Computed values

At the r2SCAN meta-GGA level, the (20-1) surface of Hf2CoGe2 [C2/m] shows a r²SCAN adsorption energy of F of -2.441 eV.